First-principles data

r²SCAN+rVV10 gives C6H5FN2O (space group P21/c) a principal EFG component Vzz at the O site of 19.4 ×10²¹ V/m², a (Vxx − Vyy)/Vzz at the O site of 0.57, a modulus of the oxygen nuclear quadrupole coupling e²Qq/h of 12.0 MHz, a highest pure quadrupole resonance frequency of oxygen of 3.41 MHz, a principal EFG component Vzz at the F site of 26.5 ×10²¹ V/m² and a (Vxx − Vyy)/Vzz at the F site of 0.20.
r2SCAN predicts that HgCd₅Se₃Te₃ (space group P3m1) (remark: doubtful) has an in-plane (⊥ c) lattice thermal conductivity at 300 K of 1.888 W/mK.
r2SCAN predicts that RbIF₆ (space group R3̄) has an energy above the convex hull of 9 meV atom⁻¹, a cohesive energy per atom of 2.94 eV per atom, a mass density of 4.02 g cm⁻³ and a ΔHf (incl. SOC) of -2.017 eV per atom.
r²SCAN+U+rVV10 predicts that CoFr₄O₄ (space group C2/m) has a cell volume per atom of 24.4 A^3/atom.